Task: estimate the r²SCAN result for rhombohedral Co5Cu3Al7Si (space group R3m).
Answer: magnetic moment 1.15 μB per formula unit

Q: What does r2SCAN+U give for monoclinic Li4MnFe3O8 (space group C2/m)?
A: The magnetic moment per formula unit is 0.00 μB.

Q: What does PBE0 give for Cs2LiGaF6 (space group P-3m1)?
A: The total spin moment is 0.00 μB/formula unit.

Q: What does SCAN give for cubic lanthanum ferrite (space group Pm-3m) (remark: another spin order may be lower)?
A: The total spin moment is 4.25 μB/formula unit.